DFT results

r²SCAN predicts that As in place of Si at the interface of ZrSi2(010) on Si(001) (1.69×10¹⁴ per cm²) (remark: an idealized interface; this method failed its lab check) has an n-type SBH modulation by the interfacial dopant, relative to the undoped contact of -0.05 eV.
HSE06 predicts that interstitial oxygen segregated at the NiGe(010)/Ge(001) interface (1.55×10¹⁴ cm⁻²) (remark: another sort of site lies lower; a coarse k-mesh; an idealized interface; the same calculation in r2SCAN failed its lab check) has an n-type SBH modulation by the interfacial dopant, relative to the undoped contact of -0.05 eV.
r²SCAN predicts that Al_Si at the A-type CoSi2/Si(111) interface (1.95×10¹⁴ cm⁻²) (remark: an idealized interface; this method failed its lab check) has an n-type SBH modulation by the interfacial dopant, relative to the undoped contact of -0.07 eV.